Computed values

At the rigid-ion Morse (force field) level, Zr2GeSiO8 in I-4 shows a unit cell volume (24 atoms) of 246.0 Å³.
According to rev-vdW-DF2, RuTh2I2 in P-3m1, #164 has a unit cell volume (5 atoms) of 164.4 Å³ and a volume per atom of 32.89 Å³.
At the DFT (PBEsol) level, HfZrGe2O8 in C222 shows a unit cell volume (24 atoms) of 295.4 Å³.
At the GFN1-xTB (tight binding) level, W3NbS8 in Pmm2, #25 shows a unit cell volume of 202.7 Å³, a number of formula units Z of 1 and a volume per atom of 16.89 Å³.